Simulation summary

When CeMo2SbO9 (space group C2/c) is calculated with r²SCAN+U, the convex hull distance ΔE_hull is 11 meV/atom and the density ρ is 4.54 g/cc. We ran r²SCAN+rVV10 on C16H16ClN3O4 (space group P-1) and found that its convex hull distance ΔE_hull is 282 meV/atom, its atomization energy per atom is 4.90 eV atom⁻¹ and its density ρ is 1.52 g/cc. When SrSn5Cl12 (space group C2/m) is calculated with r²SCAN+rVV10, the convex hull distance ΔE_hull is 98 meV/atom, the atomization energy per atom is 3.35 eV atom⁻¹, the density ρ is 3.47 g/cc and the ΔEf with SOC is -1.400 eV atom⁻¹. When SrGaMoO5 (space group C2/c) is calculated with r²SCAN+U, the convex hull distance ΔE_hull is 66 meV/atom and the density ρ is 5.13 g/cc. We ran r²SCAN+rVV10 on Cs2AgAlCl6 (space group P-3m1) and found that its convex hull distance ΔE_hull is 20 meV/atom, its atomization energy per atom is 3.51 eV atom⁻¹ and its density ρ is 3.64 g/cc. When YUS3 (space group Pnma) is calculated with r²SCAN, the convex hull distance ΔE_hull is 10 meV/atom, the atomization energy per atom is 5.85 eV atom⁻¹, the density ρ is 6.30 g/cc and the ΔEf with SOC is -2.148 eV atom⁻¹. We ran r²SCAN+rVV10 on SrTcBr6 (space group C2/m) and found that its convex hull distance ΔE_hull is 62 meV/atom, its atomization energy per atom is 3.39 eV atom⁻¹ and its density ρ is 4.38 g/cc. We ran r²SCAN+U+rVV10 on Ge2VBr6 (space group C2/m) and found that its convex hull distance ΔE_hull is 17 meV/atom and its density ρ is 4.42 g/cc. We ran r²SCAN+rVV10 on ordered BaTe0.75S0.25 (space group P2/c) and found that its convex hull distance ΔE_hull is 31 meV/atom, its atomization energy per atom is 4.60 eV atom⁻¹, its density ρ is 4.95 g/cc and its ΔEf with SOC is -2.162 eV atom⁻¹. We ran r²SCAN+U on Mg3FeO4 (space group C2/m) and found that its convex hull distance ΔE_hull is 13 meV/atom and its density ρ is 4.19 g/cc. When RbCuCrCl6 (space group C2) is calculated with r²SCAN+U+rVV10, the convex hull distance ΔE_hull is 52 meV/atom and the density ρ is 2.85 g/cc. We ran r²SCAN+U on CrVO4 (chromium vanadate) (space group P2_1) and found that its convex hull distance ΔE_hull is 37 meV/atom and its density ρ is 4.64 g/cc.